DFT results

## CuSnSb2 [No. 122]
r2SCAN+rVV10 results
unit cell volume: 465.4 Å³
number of atoms in the cell: 16

## Cs2ThUSe6 [No. 225]
r2SCAN+rVV10 results
conventional cell volume: 1354 Å³
number of atoms in the cell: 40

## Ti2Ni [Fd-3m]
DFT (r2SCAN) results
cell volume: 1420 Å³
number of atoms in the cell: 96

## LiMgP [R-3m]
DFT (r2SCAN) results
cell volume V (hexagonal axes, 18 atoms): 325.2 Å³

## La2RuN3 [No. 71]
r2SCAN+rVV10 results
volume of the conventional unit cell (Z = 2): 184.6 Å³

## TiRh2Si [No. 139]
PET-OMat-S (machine-learned potential) results
cell volume V: 110.8 Å³
number of atoms in the cell: 8

## MgHg8 [No. 139]
DFT-PBEsol results
unit-cell volume: 406.9 Å³
number of formula units Z: 2
volume per atom: 22.61 Å³

## spinel CuCr2Se4
DFT-PBEsol results
unit cell volume (56 atoms): 1069 Å³
volume per atom: 19.08 Å³